Crystal; Symmetry; Method; Result
Si3As3N; P63/m; r²SCAN; "conventional cell volume 284.1 Å³; number of atoms in the cell 14; volume per atom 20.29 Å³"
InPt2Y; Fm-3m; mBEEF; volume of the conventional unit cell (16 atoms) 304.2 Å³
Sc3WO7; C2221; r²SCAN+U; "cell volume V (Z = 4) 502.9 Å³; volume per atom 11.43 Å³"
CoInZr; P-62m; r²SCAN+rVV10; "unit-cell volume 157.8 Å³; number of atoms in the cell 9; volume per atom 17.53 Å³"